Simulation summary

Calculations on Ag2TiI6O18 (R-3) with r2SCAN meta-GGA yield a highest lattice vibrational frequency of 813 cm⁻¹, an average phonon frequency of 328 cm⁻¹, a T_D derived from the average phonon frequency of 628 K, a maximum phonon gap of 78 cm⁻¹, a vibrational zero-point energy of 60.9 meV atom⁻¹ and a mass-specific isochoric heat capacity at 298 K of 0.402 kJ/(kg K).
Calculations on tetragonal La2BiNF (I-4m2, no. 119) with r2SCAN meta-GGA yield a V_zz at the La nucleus of -11.1 ×10²¹ V/m², an asymmetry parameter η of the La EFG tensor of 0.64, a magnitude of the La quadrupole coupling constant of 55.4 MHz, a highest pure quadrupole resonance frequency of lanthanum of 11.4 MHz, a V_zz at the Bi nucleus of -75.4 ×10²¹ V/m² and an asymmetry parameter η of the Bi EFG tensor of 0.00.
With HSE06 hybrid DFT, we obtain for orthorhombic Ag2SiTe3 (Imm2, no. 44) (-1.5% uniaxial strain parallel to [100]) a calculated energy band gap of 0.00 eV.
Calculations on TiAl3-type NbGa3(112)/orthorhombic MoP2(010) with r²SCAN+rVV10 yield a work of interfacial separation of 1.78 J/m^2, a shortest film–substrate distance of 2.32 Å and a ΔΦ (film relative to the substrate) of -0.58 eV.
Calculations on tetragonal AgCuAl2S4 (I-42m, no. 121) with HSE06 hybrid DFT yield a calculated minimum vertical band gap of 2.583 eV and a harmonic average of the effective mass of holes over crystal directions of 0.629 m_0.
Calculations on monoclinic Ti2Te3 (P21/m, no. 11) with r²SCAN+rVV10 yield a free-carrier plasma frequency of 1.13 eV, an rms Fermi velocity ⟨v_F²⟩^(1/2) of 1.68 ×10⁵ m/s, a λ × ρ_0 of 70.5 ×10⁻¹⁶ Ω m², a smallest principal plasma frequency of 0.61 eV, a highest plasma frequency ω_p in any direction of 1.39 eV and a resistivity scaling figure of merit ρλ for the best axis of 47.7 ×10⁻¹⁶ Ω m².
Calculations on trigonal SrBi2O6 (P-31m, no. 162) with DFT-LDA yield a calculated energy band gap of 1.25 eV. Experimentally, SrBi2O6 (P-31m) has an optical gap of 2.0 eV (diffuse reflectance).
Calculations on trigonal MnCdSe2 (P-3m1, no. 164) (SL with (m, n) = (3, 3)) with DFT (PBEsol) (remark: not the ground state) yield a density of states N(E) averaged over approximately E_F ± 0.4 eV of 0.405 states/eV per atom, an electron spin polarization in an energy window around E_F of 9.85 % and a maximum local spin moment of 3.967 μ_B.